Computed values

crystal & space group & method & remark & result \\
\hline
magnesium hydride (MgH2) & Fm-3m, #225 & r2SCAN & - & unit cell volume (Z = 4) 104.6 Å³ \\
Ag2SnCSiO7 & P2_1/m, #11 & SevenNet-0 (machine-learned potential) & - & unit cell volume 339.2 Å³; number of atoms in the cell 24; volume per atom 14.13 Å³ \\
OsHCl6 & C2/m, #12 & LDA & doubtful & unit cell volume 294.7 Å³; number of formula units Z 2 \\
CaCl2-type calcium bromide & Pnnm, #58 & PET-OMat-S (machine-learned potential) & - & unit cell volume (Z = 2) 206.6 Å³ \\
Sb2Te2SeS & P-1, #2 & HSE06 & doubtful: this method may have relaxed the cell to another structure than the given one & unit cell volume (12 atoms) 388.6 Å³; volume per atom 32.38 Å³ \\
Fe3Co3Ga2 & Amm2, #38 & r2SCAN & - & unit cell volume (Z = 2) 193.6 Å³ \\
TaNbC2 & P-6, #174 & revPBE & - & unit cell volume 149.2 Å³; number of formula units Z 3 \\
YbTcRhSi2 & I-4m2, #119 & r2SCAN & - & unit cell volume (10 atoms) 167.9 Å³ \\
Pd3Au2In2 & C2/m & r2SCAN & - & unit cell volume (Z = 2) 240.8 Å³ \\
Ga5AlN6 & P31m, #157 & PET-OMat-S (machine-learned potential) & - & unit cell volume 138.7 Å³; number of atoms in the cell 12 \\
Hf3Pd2Al3 & P-62m, #189 & PET-MAD-S 1.6 (machine-learned potential) & - & unit cell volume (Z = 1) 145.2 Å³ \\
Nb4Cu3 & P6/mmm & r2SCAN & - & unit cell volume 106.4 Å³; number of atoms in the cell 7 \\
macedonite (PTO) & - & r²SCAN+D4 & - & unit cell volume 64.70 Å³; number of formula units Z 1 \\
MgScSe2I & I-4m2 & MACE-MPA-0 (machine-learned potential) & - & unit cell volume (Z = 2) 302.9 Å³ \\
LuInB2O6 & R-3, #148 & r2SCAN & - & unit cell volume (hexagonal axes, 30 atoms) 326.4 Å³ \\
VRu2Zn & Fm-3m, #225 & HSE06 & - & unit cell volume 209.9 Å³; number of atoms in the cell 16 \\